First-principles data

Y2Ni4GaGe3 (P4mm, No. 99) by r2SCAN+rVV10 => magnetic moment per formula unit 0.00 μB
NaAg16Cu7P8S32 (I-4, No. 82) by r2SCANh => net magnetic moment 0.00 μB per formula unit
FeAg2Cu (P4/mmm, No. 123) by DFT (LDA) (remark: another spin order may be lower) => total spin moment 2.81 μB/formula unit
CaCr2In4 (I4/mmm) by r2SCAN+rVV10 (remark: not the ground state) => net moment 7.45 μB/formula unit
CoAg (P-6m2, No. 187) by WC (remark: another spin order may be lower) => total spin moment 1.76 μB per formula unit
Zn3BeTe4 (P21/m, No. 11) by r2SCAN+rVV10 => net moment 0.00 μB per formula unit
TiGaO3 (R3c) by rMS-RPBEl (remark: another spin order may be lower) => magnetic moment 1.0 μB per formula unit
Hf4Mn (Ibam, No. 72) by BEEF-vdW (remark: another spin order may be lower) => net moment 0.67 μB per formula unit